We ran r²SCAN on Ag2RuF6 in P42/mnm and found that its hole mass (in the ab plane) is 10 m_e and its hole mass (along c) is 2.4 m_e.
When AcGeMoO6 in P312, trigonal is calculated with r2SCAN+U, the hole mass (in the ab plane) is 3.2 m_e and the hole mass (along c) is 8.4 m_e.
We ran r²SCAN on PbTmCuSe3 in Pnma, orthorhombic and found that its hole mass (along b) is 0.46 m_e, its hole mass (along a) is 1.5 m_e and its hole mass (along c) is 2.3 m_e.
We ran r2SCAN+rVV10 on KPdPSe4 in I4/mcm, tetragonal and found that its hole mass (in the ab plane) is 1.8 m_e and its hole mass (along c) is 1.3 m_e.
When GaCl in C2/m, monoclinic is calculated with r2SCAN+rVV10, the hole mass (along b) is 0.058 m_e, the hole mass (at 2° from a) is 1.2 m_e and the hole mass (at 2° from the normal to the ab plane) is 26 m_e.
We ran r2SCAN+U on Sr2CoWO6 in P-1, triclinic and found that its hole mass (at 5° from a) is 2.6 m_e, its hole mass (at 32° from b) is 9.5 m_e and its hole mass (at 20° from the normal to the ab plane) is 18 m_e.
We ran r²SCAN on CuTa2O6 in C2/m and found that its hole mass (along b) is 6.6 m_e and its hole mass (at 24° from [101]) is 15 m_e.
When Be2CoBr6 in C2/c, monoclinic is calculated with r2SCAN+U+rVV10, the hole mass (normal to the bc plane) is 2.3 m_e, the hole mass (along b) is 3.8 m_e and the hole mass (along c) is 14 m_e.
When Ca3Ga3NbSi2O14 in P321, trigonal is calculated with r²SCAN, the hole mass (in the ab plane) is 15 m_e and the hole mass (along c) is 4.4 m_e.
When K3YBi2Te6 in C2/m, monoclinic is calculated with r2SCAN+rVV10, the hole mass (along a) is 0.67 m_e, the hole mass (along b) is 0.70 m_e and the hole mass (normal to the ab plane) is 13 m_e.
We ran r2SCAN+rVV10 on SiP in R-3m and found that its hole mass (in the ab plane) is 1.4 m_e and its hole mass (along c) is 0.17 m_e.
We ran r²SCAN on FrAgF3 in I4/mcm, tetragonal and found that its hole mass (in the ab plane) is 0.95 m_e and its hole mass (along c) is 19 m_e.
When FrCeAgS3 in Cmcm, orthorhombic is calculated with r2SCAN+rVV10, the hole mass (along a) is 1.1 m_e, the hole mass (along c) is 1.8 m_e and the hole mass (along b) is 1.9 m_e.
When Ba3Sn2VO9 in C2/m, monoclinic is calculated with r2SCAN+U, the hole mass (at 26° from [10−1]) is 7.1 m_e, the hole mass (along b) is 8.7 m_e and the hole mass (at 6° from [101]) is 11 m_e.
We ran r2SCAN+rVV10 on BaYSe2F in P4/mmm, tetragonal and found that its hole mass (in the ab plane) is 0.37 m_e and its hole mass (along c) is 2.1 m_e.
We ran r2SCAN+rVV10 on AgN2HO6 in C2/c, monoclinic and found that its hole mass (at 21° from the normal to the ab plane) is 1.5 m_e, its hole mass (at 5° from [10−1]) is 6.7 m_e and its hole mass (along b) is 9.3 m_e.
When NaCu2PaCl8 in P-1, triclinic is calculated with r2SCAN+rVV10, the hole mass (at 20° from the normal to the ac plane) is 2.9 m_e and the hole mass (at 18° from [10−1]) is 8.5 m_e.
We ran r2SCAN+U on Mg2MnWO6 in R3, rhombohedral and found that its hole mass (in the ab plane) is 4.7 m_e.
We ran r²SCAN on Li2ThP2 in P-3m1 and found that its hole mass (in the ab plane) is 0.76 m_e and its hole mass (along c) is 1.2 m_e.
We ran r2SCAN+rVV10 on YCdInCl6 in P-31c, trigonal and found that its hole mass (in the ab plane) is 1.8 m_e and its hole mass (along c) is 0.86 m_e.
When PmPdSbO6 in P-31c, trigonal is calculated with r²SCAN, the hole mass (in the ab plane) is 6.0 m_e and the hole mass (along c) is 3.5 m_e.
We ran r²SCAN on FrIO3 in R3m, rhombohedral and found that its hole mass (in the ab plane) is 1.6 m_e and its hole mass (along c) is 0.80 m_e.
We ran r2SCAN+rVV10 on C15H12N4 in P-1, triclinic and found that its hole mass (at 3° from c) is 2.8 m_e and its hole mass (at 5° from the normal to the bc plane) is 19 m_e.
When BaLaZnRuO6 in P1, triclinic is calculated with r²SCAN, the hole mass (at 17° from b) is 3.7 m_e, the hole mass (at 18° from c) is 5.5 m_e and the hole mass (at 2° from the normal to the bc plane) is 33 m_e.
We ran r2SCAN+rVV10 on Ag2Ge3Br8 in C2/m, monoclinic and found that its hole mass (at 4° from a) is 0.60 m_e, its hole mass (along b) is 0.68 m_e and its hole mass (at 4° from the normal to the ab plane) is 1.6 m_e.
When Ba2Sr3Nb10O30 in P1 is calculated with r²SCAN, the hole mass (along a) is 1.0 m_e.
We ran r²SCAN on Li2PbMgCl6 in R3 and found that its hole mass (in the ab plane) is 3.1 m_e and its hole mass (along c) is 23 m_e.
When CuCoPtS4 in Imma, orthorhombic is calculated with r²SCAN, the hole mass (along a) is 1.9 m_e, the hole mass (along b) is 3.1 m_e and the hole mass (along c) is 3.6 m_e.
We ran r2SCAN+U on BaCoIrO6 in P312, trigonal and found that its hole mass (in the ab plane) is 15 m_e and its hole mass (along c) is 8.2 m_e.
When Cs2Tb6N2Te7 in C2/m, monoclinic is calculated with r2SCAN+rVV10, the hole mass (along b) is 0.15 m_e, the hole mass (at 18° from the normal to the ab plane) is 0.85 m_e and the hole mass (at 18° from a) is 1.5 m_e.
We ran r²SCAN on ordered Ba0.5Sr0.5BiO3 in P21, monoclinic and found that its hole mass (along b) is 0.56 m_e, its hole mass (along a) is 0.91 m_e and its hole mass (along c) is 6.1 m_e.
We ran r2SCAN+rVV10 on C10H10O2S2 in C2/c and found that its hole mass (at 15° from a) is 6.0 m_e, its hole mass (along b) is 16 m_e and its hole mass (at 15° from the normal to the ab plane) is 25 m_e.